Simulation summary

Crystal; System; Method; Remark; Electron Schottky barrier height [eV]; Φ_Bp [eV]
Ti₅Si₃(101̄1)/Si(001) contact; -; HSE06 hybrid DFT; "an idealized interface; the same calculation in r2SCAN failed its lab check"; 0.19; 0.96
Be substituting for Ga at the Pd(001)/GaAs(001) interface; 1.56 x 10^14 cm^-2; r2SCAN meta-GGA; "a nearly equal site gives another shift; a lone dopant may differ; an idealized interface; this method failed its lab check on Si and Ge"; 0.53; 0.43